Q: What does r²SCAN+rVV10 give for V2CTe2 [R-3m]?
A: The average interband ε₂ between 800 and 2500 nm is 25.

Task: estimate the r²SCAN+rVV10 result for ZrSc2Sr3As6 [C2/m].
Answer: average interband ε₂ between 800 and 2500 nm 13

Task: estimate the DFT-r2SCAN result for Rh2MgY2 [C2/c].
Answer: average interband ε₂ between 800 and 2500 nm 33

Task: estimate the DFT-r2SCAN result for Ir6CaGe3Si [P-6m2].
Answer: average interband ε₂ between 800 and 2500 nm 29